Simulation summary

orthorhombic Cd₃Se₂Te [No. 44] by Stillinger-Weber (force field) => unit cell volume 355.9 Å³, number of atoms in the cell 12